Simulation summary

We ran r2SCAN+rVV10 and r2SCAN on Ba3SeS2 [P-3m1] and found that its electron polaron coupling constant α is 2.09, its electron polaron binding energy is 61 meV, its e⁻ polaron eff. mass is 0.68 m₀, its Fröhlich α (holes) is 2.90, its polaron binding energy for holes is 85 meV and its polaron-renormalised hole mass is 1.8 m₀.